Co3PdNi4 [C2/m] (at 10 GPa) was studied in DFT-PBEsol, where its d_max from Co to its first coordination shell equals 2.586 Å and its (V − V_0)/V_0 equals -3.926 %.